Simulation summary

Q: What does PET-MAD-S 1.6+D3(BJ) (machine-learned potential) give for WSSe [P3m1]?
A: The volume of the conventional unit cell is 231.1 Å³, the number of formula units Z is 4 and the volume per atom is 19.26 Å³.